Simulation summary

formula & symmetry & functional & result \\
\hline
BrHg2In & Cmcm, orthorhombic & r2SCAN+rVV10 & quadrupole coupling size (Br) 6.58 MHz; highest NQR line (Br) 3.53 MHz \\
Al2CoHf2Ir2Mn & P-4m2, tetragonal & r²SCAN & quadrupole coupling size (Mn) 2.53 MHz; highest NQR line (Mn) 0.760 MHz; field gradient's asymmetry (Co) 0.00 \\
AmFeKO6Sr & F-43m, cubic & r2SCAN+U & quadrupole coupling size (Sr) 4.29 MHz; highest NQR line (Sr) 0.715 MHz; field gradient Vzz (Fe) -5.14 ×10²¹ V/m²; field gradient's asymmetry (Fe) 0.00; field gradient Vzz (O) 7.54 ×10²¹ V/m²; field gradient's asymmetry (O) 0.62 \\
Na2Li2NiF6 & P-31m & r2SCAN+U & quadrupole coupling size (Li) 0.083 MHz; highest NQR line (Li) 0.041 MHz; field gradient Vzz (Ni) 0.197 ×10²¹ V/m²; field gradient's asymmetry (Ni) 0.00; quadrupole coupling size (Ni) 0.773 MHz; highest NQR line (Ni) 0.386 MHz \\